Simulation summary

Calculations on Al₂NiO₆Te [C2/c] with r2SCAN+U yield a total spin moment per formula unit of 0.00 μB.

With LDA, we obtain for CaMnFeAs2 [I-4m2] (remark: other calculations of this phase find no net moment) a total spin moment per formula unit of 2.40 μB.

With PBE+U, we obtain for rhombohedral bismuth iron oxide (remark: in its own antiferromagnetic order) a total spin moment per formula unit of 0.00 μB.

With r2SCAN+U, we obtain for Ba₄LiMnO₁₂TeW [P3m1] a total spin moment per formula unit of 0.00 μB.

With r2SCAN+rVV10, we obtain for Ag₃RbTe₂ [P1̄] a total spin moment per formula unit of 0.00 μB.

With SOGGA, we obtain for cubic Laves phase Mn₂Zr a total spin moment per formula unit of 1.40 μB.

Calculations on CaNiPb [Pnma] with r²SCAN yield a total spin moment per formula unit of 0.00 μB.

With r²SCAN, we obtain for Lu₁₁O₄₈PdY₁₂ [Cm] a total spin moment per formula unit of 1.00 μB.

With r2SCAN+rVV10, we obtain for Ba₅Hf₄S₁₃ [I4/mmm] a total spin moment per formula unit of 0.00 μB.

With BLYP, we obtain for Cr2SiO4 [Fddd] (remark: in its own antiferromagnetic order) a total spin moment per formula unit of 0.00 μB.

With r²SCAN, we obtain for Pd2Cu11Zn7 [I4/mmm] a total spin moment per formula unit of 0.00 μB.

With r2SCAN+rVV10, we obtain for Ga4Se3S [P3m1] a total spin moment per formula unit of 0.00 μB.